{"compound": "Al9Ag2Ti", "space_group": "P4/mmm, no. 123", "method": "OFR2", "electronic DOS in a window of about ±0.4 eV centered on the Fermi energy [states/eV per atom]": 0.408}
{"compound": "AgPSe3", "space_group": "C2/m, no. 12", "system": "holes", "method": "r²SCAN + spin-orbit coupling", "remark": "The undoped crystal's own electrons and holes change the coefficient by 10 μV/K or more up to 10¹⁹ per cm³ at 900 K, and the second set's often at heavier doping and lower temperature too. Those values hang on the gap, and on giving electrons and holes the same relaxation time. r2SCAN usually makes a gap too narrow. HSE06 gives these bands a gap of 1.53 eV", "maximum PF/τ at room temperature [×10¹⁰ W/(m K² s)]": 23, "maximum PF/τ at 600 K [×10¹⁰ W/(m K² s)]": 45, "maximum PF/τ at 900 K [×10¹⁰ W/(m K² s)]": 62}
{"compound": "Sr3Gd4O9", "space_group": "R3", "method": "r²SCAN and HSE06", "remark": "signs depend on the cell's orientation", "d11 coefficient [pC/N]": 1.1, "d14 coefficient [pC/N]": 2.8, "d15 coefficient [pC/N]": -7.0, "d22 coefficient [pC/N]": -0.6, "d31 coefficient [pC/N]": 1.1, "d33 coefficient [pC/N]": -3.8}
{"compound": "K9Ti9SbTe17", "space_group": "P3m1", "system": "double counting: fixed, kelvin: 600", "method": "PBEsol+DMFT at 600 K with a fixed double counting", "share of the density of states projected onto magnetic ions at the poorer gap edge in dynamical mean-field theory (0 if there is no gap or a wide band sets it) [%]": 0.00}
{"compound": "Rh5B4", "space_group": "P63/mmc", "method": "r2SCAN meta-GGA", "formation energy per atom [eV/atom]": -0.4}
{"compound": "double perovskite ReCaSr2O6(10-1) surface", "system": "outermost layer O, subsurface O and O", "method": "r2SCAN meta-GGA", "directionally averaged tensile surface stress [N/m]": -0.7}
{"compound": "GaAuMg2La", "space_group": "I4mm, no. 107", "method": "r2SCAN meta-GGA", "11 component of the elastic stiffness tensor in Voigt notation [GPa]": 84.3, "12 component of the elastic stiffness tensor in Voigt notation [GPa]": 55.6, "13 component of the elastic stiffness tensor in Voigt notation [GPa]": 53.5, "33 component of the elastic stiffness tensor in Voigt notation [GPa]": 91.2, "44 component of the elastic stiffness tensor in Voigt notation [GPa]": 30.8, "66 component of the elastic stiffness tensor in Voigt notation [GPa]": 30.0}
{"compound": "LiZr2As3O12", "space_group": "R-3c, no. 167", "method": "r²SCAN shifted to the HSE06 gap", "photon energy at which the direct absorption coefficient reaches 1 μm⁻¹ [eV]": 6.46, "computed blueshift of the absorption onset from the bandgap [eV]": 0.59, "photon energy at which the direct absorption coefficient reaches 10 μm⁻¹ [eV]": 6.86, "linear absorption coefficient (direct transitions, 589 nm) [per μm]": 0.00, "theoretical maximum power conversion efficiency of a 0.5 μm thick solar cell from direct absorption [%]": 0.0}
{"compound": "Ga5Rh2(001) surface", "space_group": "C2/c, no. 15", "system": "7.1 Å slab", "method": "r2SCAN meta-GGA", "electron work function [eV]": 4.4}
{"compound": "RuNiSr2O6", "space_group": "I4/m, no. 87", "method": "r²SCAN+U", "crystal density [g/cm³]": 5.96}
{"compound": "Ba2GeS4", "space_group": "Pnma, no. 62", "method": "r²SCAN+rVV10", "max. phonon frequency [cm-1]": 445, "zone-center wavenumber νLO of the highest longitudinal mode [cm-1]": 441, "phonon band center [cm-1]": 174, "Debye temperature ΘD based on the mean phonon frequency ⟨ω⟩ [K]": 334, "largest phonon band gap [cm-1]": 132, "phonon zero-point energy EZP [meV atom⁻¹]": 32.3}
{"compound": "CuLi2As(0001) surface", "space_group": "P63/mmc, no. 194", "system": "outermost layer Li, subsurface CuAs", "method": "r2SCAN meta-GGA", "γ_surf [J/m^2]": 0.4}
{"compound": "ZrSb12O20", "space_group": "I23", "method": "r²SCANh", "V/N [Å^3/atom]": 15}
{"compound": "FeMnZr2", "space_group": "P4/mmm, no. 123", "method": "r2SCAN meta-GGA", "net spin moment [μ_B/atom]": 0.9}
{"compound": "SnAg2Ba2As", "space_group": "P-6m2, no. 187", "method": "GGA-PBEsol", "wavenumber of the lowest-lying optical phonon at the Brillouin zone centre (negative if imaginary) [cm-1]": 49.27, "ρph(300 K) in the ab plane [μΩ·cm]": 43.44, "phonon-limited resistivity along the c axis at room temperature [μΩ·cm]": 2429, "λ": 0.488, "mean free path of electrons at room temperature [nm]": 9.076}
{"compound": "K3ScCl6", "space_group": "R-3", "system": "+1.6% uniaxial strain along [0001]", "method": "HSE12", "remark": "without LO-TO splitting", "top zone-centre optical mode [cm-1]": 285}
{"compound": "SbBO4", "space_group": "I41/amd, no. 141", "method": "r2SCAN meta-GGA", "wavenumber ν̃ of the most intense IR line [cm-1]": 807, "integrated molar absorption coefficient of the strongest IR band [km/mol]": 2377, "total infrared intensity [km/mol]": 6206, "frequency of the highest polar LO mode [cm-1]": 1148}
{"compound": "YRu2Si2", "space_group": "I4/mmm", "system": "no spin", "method": "r2SCAN meta-GGA", "bulk elastic modulus [GPa]": 160}
{"compound": "hexagonal tungsten disilicide", "system": "Si 2p photoelectron line, reference: silicon, in space group 227", "method": "r2SCAN meta-GGA", "BE relative to the VBM [eV]": 100.33, "chemical shift of the core level [eV]": 1.54, "core-level shift excluding final-state screening [eV]": 1.67, "screening contribution to ΔEB [eV]": -0.13}
{"compound": "Zn5MgS2Te4", "space_group": "P3m1, no. 156", "method": "r2SCAN meta-GGA", "wavenumber of the lowest-lying optical phonon at the Brillouin zone centre (negative if imaginary) [cm-1]": 25.17}
{"compound": "TaAgRb2S4", "space_group": "Fddd, no. 70", "system": "holes", "method": "HSE06 + spin-orbit coupling", "maximum PF/τ at room temperature [×10¹⁰ W/(m K² s)]": 12, "maximum PF/τ at 600 K [×10¹⁰ W/(m K² s)]": 27, "maximum PF/τ at 900 K [×10¹⁰ W/(m K² s)]": 38}
{"compound": "calcium ferrate(IV) (CaFeO3)", "space_group": "P63/mmc, no. 194", "method": "r²SCAN+U", "crystal density [g/cm³]": 3.92, "E_compound − E_competing phases [meV atom⁻¹]": 99}
{"compound": "C24H16CoN10Se2", "space_group": "P-1, no. 2", "method": "r²SCAN+rVV10 shifted to the HSE06 gap", "principal refractive index at 589 nm (29° from b)": 1.78, "n(589 nm) at 36° from the a axis": 2.00, "refractive index n for 589 nm light polarised at 34° to the c axis": 2.13}
{"compound": "Al2MgTe4", "space_group": "I-4, no. 82", "method": "AFQMC on cohesion (against r²SCAN+rVV10)", "change in cohesive energy on going from DFT to auxiliary-field QMC [eV/atom]": -0.10}